formula; space group; functional; remark; magnetic moment [μB/formula unit]
NiNb2O6; Cmmm; N12; not the ground state; 2.00
Na3PS4; I-43m; optB86b-vdW; -; 0.00
FeCoNi2; Pmm2; RPBE; another spin order may be lower; 5.70
NaRuF6; R-3; DFT-LDA; other calculations of this phase find no net moment; 3.00
Co4Pt6Ni2CuAu3; P1; hybrid DFT (HSE06); another spin order may be lower; 11.43
InSbO4; P21/c; DFT (r2SCAN); -; 0.00
Ti3Ta2MoB4; Amm2; DFT (r2SCAN); -; 0.00
MoIr3Co2; P-6m2; DFT (r2SCAN); another spin order may be lower; 4.49
NaBaUCl6; P-31c; r²SCAN+U; -; 3.00
KAu2Cd4; P42/mnm; DFT (r2SCAN); -; 0.00
YScAl4; F-43m; DFT (PBEsol); -; 0.00
ScTiN2; R-3m; DFT (r2SCAN); -; 0.00
Co3Cu3C2; R32; DFT (PBEsol); another spin order may be lower; 1.05
Eu2CdAsSb; Cmc21; DFT (PBEsol); another spin order may be lower; 13.98
HfCuAu; P4/nmm; DFT (r2SCAN); -; 0.20
Ag4PbMg7Ga4Se16; P1; HSEsol; -; 0.00